First-principles data

Q: What does PBEsol+DMFT give for tetragonal LaY2Co2B2O3 (I4/mmm) (+1% (001) biaxial strain, out-of-plane dimension fixed)?
A: The largest long-lived d-shell local moment in the paramagnetic state is 0.078 μ_B, the largest instantaneous d-shell magnetic moment is 1.344 μ_B and the quasiparticle mass enhancement factor m*/mb is 1.108.

Q: What does PBEsol+DMFT give for NiPd4In (Cmmm)?
A: The largest long-lived d-shell local moment in the paramagnetic state is 0.768 μ_B and the largest instantaneous d-shell magnetic moment is 1.053 μ_B.